Simulation summary

compound & space group & theory & result \\
\hline
AlVWO6 & P-31c & r²SCAN+U & E_form -2.56 eV per atom \\
ScTeI & Pmmn & HSE06 & calculated band gap 1.32 eV \\
Sr7Hf(BO3)6 & R-3 & r2SCAN & G 39.1 GPa; tensile modulus 89.9 GPa; Poisson's ratio σ 0.15; density 4.48 g cm⁻³; K 42.4 GPa; universal anisotropy factor AU 0.23 \\
Zr2Cu3 & P4/nmm & r2SCAN & interband ε2 averaged over 800–2500 nm 30 \\